{"compound": "Ti3TaCo4", "space_group": "R-3m", "method": "PBEsol+DMFT", "Sommerfeld constant [mJ/(mol K²)]": 28.360}
{"compound": "MnRhTiSe4", "space_group": "Cm", "method": "r2SCAN", "E_hull [meV/atom]": 39, "atomization energy per atom [eV/atom]": 4.27, "N(E_F) [per eV per atom]": 0.30, "bare electronic specific heat coefficient γ [mJ/(mol K²)]": 4.97, "crystallographic density D_x [g/cm³]": 6.25}
{"compound": "La2Ni5Al5", "space_group": "Pm", "method": "r2SCAN", "E_hull [meV/atom]": 46, "atomization energy per atom [eV/atom]": 4.65, "N(E_F) [per eV per atom]": 0.63, "bare electronic specific heat coefficient γ [mJ/(mol K²)]": 17.9, "crystallographic density D_x [g/cm³]": 6.03}
{"compound": "alpha-Ti", "space_group": "P63/mmc", "observed": "heat capacity 25 J/(mol K) (at STP)", "method": "r2SCAN", "constant-pressure heat capacity at 300 K [J/(mol K)]": 24.1, "specific heat (300 K) [J/g·K]": 0.503, "C_el [J/(mol K)]": 0.7}
{"compound": "AgCoF6", "space_group": "P-1", "method": "r2SCAN+U+rVV10", "phonon entropy S_ph(50 K) [J/(mol K)]": 16.8, "phonon entropy S_ph(100 K) [J/(mol K)]": 57.6, "phonon entropy S_ph(200 K) [J/(mol K)]": 136.0, "phonon entropy S_ph(298 K) [J/(mol K)]": 197.6, "phonon entropy S_ph(600 K) [J/(mol K)]": 324.0, "phonon entropy S_ph(1000 K) [J/(mol K)]": 422.4}
{"compound": "AuPd", "space_group": "Pmmn", "method": "PET-OMAD-S (machine-learned potential)", "softest optical mode frequency at q = 0 (negative if unstable) [cm⁻¹]": 78.29, "α_V/3 (300 K) [10⁻⁶/K]": 11.74, "Grüneisen parameter at 300 K": 2.476, "constant-pressure heat capacity at 300 K [J/(mol K)]": 49.56, "S(298.15 K) [J/(mol K)]": 79.76}
{"compound": "TiIrZnAl", "space_group": "F-43m", "method": "r2SCAN", "constant-volume heat capacity at 50 K [J/(mol K)]": 25.2, "constant-volume heat capacity at 100 K [J/(mol K)]": 54.0, "constant-volume heat capacity at 200 K [J/(mol K)]": 82.0, "constant-volume heat capacity at 298 K [J/(mol K)]": 90.8, "constant-volume heat capacity at 600 K [J/(mol K)]": 97.6, "constant-volume heat capacity at 1000 K [J/(mol K)]": 98.8}
{"compound": "YTiWIr2", "space_group": "I-4m2", "method": "PBEsol+DMFT", "Sommerfeld constant [mJ/(mol K²)]": 9.255}
{"compound": "KZn13", "space_group": "Fm-3c", "method": "r2SCAN", "E_hull [meV/atom]": 0.0, "atomization energy per atom [eV/atom]": 1.53, "N(E_F) [per eV per atom]": 0.12, "bare electronic specific heat coefficient γ [mJ/(mol K²)]": 4.1, "crystallographic density D_x [g/cm³]": 6.59}
{"compound": "La3SnSi", "space_group": "Cmmm", "method": "r2SCAN", "E_hull [meV/atom]": 57, "atomization energy per atom [eV/atom]": 4.70, "N(E_F) [per eV per atom]": 0.69, "bare electronic specific heat coefficient γ [mJ/(mol K²)]": 8.15, "crystallographic density D_x [g/cm³]": 5.99, "energy of formation including the spin-orbit interaction [eV/atom]": -0.758}
{"compound": "La2Ni4Al5", "space_group": "Fmmm", "method": "r2SCAN", "E_hull [meV/atom]": 97, "atomization energy per atom [eV/atom]": 4.57, "N(E_F) [per eV per atom]": 0.47, "bare electronic specific heat coefficient γ [mJ/(mol K²)]": 12.1, "crystallographic density D_x [g/cm³]": 5.59}
{"compound": "Sr3Rh3Si2", "space_group": "Pnma", "method": "r2SCAN", "E_hull [meV/atom]": 47, "atomization energy per atom [eV/atom]": 4.56, "N(E_F) [per eV per atom]": 0.51, "bare electronic specific heat coefficient γ [mJ/(mol K²)]": 9.68, "crystallographic density D_x [g/cm³]": 5.88}
{"compound": "Ba3Mg2Ag4Zn2", "space_group": "P-3m1", "method": "r2SCAN", "E_hull [meV/atom]": 88, "atomization energy per atom [eV/atom]": 2.34, "N(E_F) [per eV per atom]": 0.61, "bare electronic specific heat coefficient γ [mJ/(mol K²)]": 15.9, "crystallographic density D_x [g/cm³]": 5.26}
{"compound": "SrMgPd2Zn", "space_group": "I-4m2", "method": "r2SCAN", "E_hull [meV/atom]": 53, "atomization energy per atom [eV/atom]": 3.21, "N(E_F) [per eV per atom]": 0.33, "bare electronic specific heat coefficient γ [mJ/(mol K²)]": 3.95, "crystallographic density D_x [g/cm³]": 6.24}
{"compound": "Er2Co3Ge5", "space_group": "C2/c", "method": "r2SCAN", "E_hull [meV/atom]": 0.0, "N(E_F) [per eV per atom]": 0.40, "bare electronic specific heat coefficient γ [mJ/(mol K²)]": 9.4, "crystallographic density D_x [g/cm³]": 9.20, "net magnetic moment excluding 4f moments [μB per formula unit]": 1.28}
{"compound": "Cu2SbTe2", "space_group": "P63/mmc", "method": "r2SCAN+rVV10", "E_hull [meV/atom]": 34, "atomization energy per atom [eV/atom]": 3.26, "N(E_F) [per eV per atom]": 0.43, "bare electronic specific heat coefficient γ [mJ/(mol K²)]": 5.10, "crystallographic density D_x [g/cm³]": 7.41, "energy of formation including the spin-orbit interaction [eV/atom]": -0.047}
{"compound": "Mg2Ru2O8ClF", "space_group": "Cm", "method": "PBEsol+DMFT", "Sommerfeld constant [mJ/(mol K²)]": 38.36}
{"compound": "elpasolite Cs2KCuF6", "method": "r2SCAN", "phonon entropy S_ph(50 K) [J/(mol K)]": 44, "phonon entropy S_ph(100 K) [J/(mol K)]": 119, "phonon entropy S_ph(200 K) [J/(mol K)]": 238, "phonon entropy S_ph(298 K) [J/(mol K)]": 322, "phonon entropy S_ph(600 K) [J/(mol K)]": 486, "phonon entropy S_ph(1000 K) [J/(mol K)]": 612}
{"compound": "HfTi6Mn2", "space_group": "C2/m", "method": "r2SCAN", "E_hull [meV/atom]": 18, "atomization energy per atom [eV/atom]": 4.59, "N(E_F) [per eV per atom]": 0.86, "bare electronic specific heat coefficient γ [mJ/(mol K²)]": 18.18, "crystallographic density D_x [g/cm³]": 6.64, "energy of formation including the spin-orbit interaction [eV/atom]": -0.049}
{"compound": "Eu2Ag6Zn3In8", "space_group": "R-3m", "method": "r2SCAN, quasi-harmonic to first order, at constant pressure, with the electrons' part, if any", "C_P (r²SCAN, T = 300 K) [J/(mol K)]": 494}
{"compound": "Sc2O2Se", "space_group": "P-3m1", "method": "PET-OMAD-S (machine-learned potential)", "softest optical mode frequency at q = 0 (negative if unstable) [cm⁻¹]": 149.7, "α_V/3 (300 K) [10⁻⁶/K]": 9.499, "CTE perpendicular to c at 300 K [10⁻⁶/K]": 9.238, "linear thermal expansion coefficient parallel to the c axis at 300 K [10⁻⁶/K]": 10.02, "Grüneisen parameter at 300 K": 1.560, "constant-pressure heat capacity at 300 K [J/(mol K)]": 104.75}
{"compound": "Mg4Pd3Zn", "space_group": "P4/mmm", "method": "r2SCAN", "E_hull [meV/atom]": 21, "atomization energy per atom [eV/atom]": 3.15, "N(E_F) [per eV per atom]": 0.31, "bare electronic specific heat coefficient γ [mJ/(mol K²)]": 5.84, "crystallographic density D_x [g/cm³]": 6.22}
{"compound": "CsYbS2", "space_group": "P63/mmc", "method": "r2SCAN+rVV10", "constant-volume heat capacity at 50 K [J/(mol K)]": 37.6, "constant-volume heat capacity at 100 K [J/(mol K)]": 68.0, "constant-volume heat capacity at 200 K [J/(mol K)]": 89.2, "constant-volume heat capacity at 298 K [J/(mol K)]": 94.8, "constant-volume heat capacity at 600 K [J/(mol K)]": 98.4, "constant-volume heat capacity at 1000 K [J/(mol K)]": 99.2}
{"compound": "SrIn5", "space_group": "P6/mmm", "method": "r2SCAN", "E_hull [meV/atom]": 42, "atomization energy per atom [eV/atom]": 2.60, "N(E_F) [per eV per atom]": 0.47, "bare electronic specific heat coefficient γ [mJ/(mol K²)]": 6.60, "crystallographic density D_x [g/cm³]": 6.59}
{"compound": "YAu4Zn3", "space_group": "R-3m", "method": "r2SCAN", "E_hull [meV/atom]": 45, "atomization energy per atom [eV/atom]": 3.24, "N(E_F) [per eV per atom]": 0.37, "bare electronic specific heat coefficient γ [mJ/(mol K²)]": 6.96, "crystallographic density D_x [g/cm³]": 12.38, "energy of formation including the spin-orbit interaction [eV/atom]": -0.469}
{"compound": "LaSnBi3", "space_group": "Pbcm", "method": "r2SCAN+rVV10", "E_hull [meV/atom]": 78, "atomization energy per atom [eV/atom]": 3.52, "N(E_F) [per eV per atom]": 0.38, "bare electronic specific heat coefficient γ [mJ/(mol K²)]": 4.45, "crystallographic density D_x [g/cm³]": 9.34, "energy of formation including the spin-orbit interaction [eV/atom]": -0.453}
{"compound": "Y4GaPS2", "space_group": "P2/m", "method": "r2SCAN", "E_hull [meV/atom]": 58, "atomization energy per atom [eV/atom]": 5.36, "N(E_F) [per eV per atom]": 0.20, "bare electronic specific heat coefficient γ [mJ/(mol K²)]": 3.84, "crystallographic density D_x [g/cm³]": 4.73}
{"compound": "amorphous H32Si68 (ρ = 1.885 g/cm³)", "method": "r2SCAN+rVV10", "remark": "a learned potential made the glass; the alloy has partly unmixed", "vibrational entropy at 300 K [k_B per atom]": 1.98, "zero-point vibrational energy [meV/atom]": 106}
{"compound": "TaVC2", "space_group": "R-3m", "method": "r2SCAN", "constant-volume heat capacity at 50 K [J/(mol K)]": 10.4, "constant-volume heat capacity at 100 K [J/(mol K)]": 29.6, "constant-volume heat capacity at 200 K [J/(mol K)]": 55.2, "constant-volume heat capacity at 298 K [J/(mol K)]": 72.0, "constant-volume heat capacity at 600 K [J/(mol K)]": 90.8, "constant-volume heat capacity at 1000 K [J/(mol K)]": 96.4}
{"compound": "Zr4Cu3Au", "space_group": "Pmm2", "method": "r2SCAN", "E_hull [meV/atom]": 53, "atomization energy per atom [eV/atom]": 4.96, "N(E_F) [per eV per atom]": 0.91, "bare electronic specific heat coefficient γ [mJ/(mol K²)]": 17.12, "crystallographic density D_x [g/cm³]": 8.59, "energy of formation including the spin-orbit interaction [eV/atom]": -0.246}
{"compound": "NiZrSnSe3", "space_group": "Cmcm", "method": "r2SCAN+rVV10", "E_hull [meV/atom]": 89, "atomization energy per atom [eV/atom]": 4.64, "N(E_F) [per eV per atom]": 0.11, "bare electronic specific heat coefficient γ [mJ/(mol K²)]": 1.56, "crystallographic density D_x [g/cm³]": 6.35, "energy of formation including the spin-orbit interaction [eV/atom]": -0.890}
{"compound": "GdOF", "space_group": "R-3m", "method": "r2SCAN", "constant-volume heat capacity at 50 K [J/(mol K)]": 10.8, "constant-volume heat capacity at 100 K [J/(mol K)]": 30.0, "constant-volume heat capacity at 200 K [J/(mol K)]": 53.4, "constant-volume heat capacity at 298 K [J/(mol K)]": 63.3, "constant-volume heat capacity at 600 K [J/(mol K)]": 71.7, "constant-volume heat capacity at 1000 K [J/(mol K)]": 73.5}